Simulation summary

## Ge2InMgY (No. 156)
r²SCAN results
total solar absorptance of an opaque surface: 49 %
daylight transmission at 10 nm thickness: 22 %
hyperbolic bandwidth: 0.00 eV
mean interband ε″ (800–2500 nm): 14

## SbSeZr (No. 71)
r²SCAN results
total solar absorptance of an opaque surface: 52 %
daylight transmission at 10 nm thickness: 29 %
hyperbolic bandwidth: 0.39 eV
mean interband ε″ (800–2500 nm): 15

## CoHfInRu (No. 216)
r²SCAN results
total solar absorptance of an opaque surface: 47 %
daylight transmission at 10 nm thickness: 27 %
mean interband ε″ (800–2500 nm): 37

## AsHgK (No. 194)
r2SCAN+rVV10 results
total solar absorptance of an opaque surface: 67 %
daylight transmission at 10 nm thickness: 50 %
hyperbolic bandwidth: 0.00 eV
mean interband ε″ (800–2500 nm): 8.0